r²SCAN+rVV10 with HSE06 band edges predicts that an arsenic atom occupying a sulfur lattice site (As_{S}) in trigonal AgScP2S6 (P-31c, #163) has a PL FWHM (300 K, electron capture, initial charge 0) of 0.34 eV.

r²SCAN with HSE06 band edges gives the oxygen self-interstitial (O_{i}) in monoclinic MgTi2O2(PO4)2 (P21/c, #14) a ZPL energy for electron capture by the +1 charge state of 3.10 eV, a relaxation energy for electron capture in charge state +1 of 1.53 eV, a photoluminescence peak energy for radiative recombination of a conduction-band electron with the defect in charge state +1 of 1.57 eV and a PL FWHM (300 K, electron capture, initial charge +1) of 0.81 eV.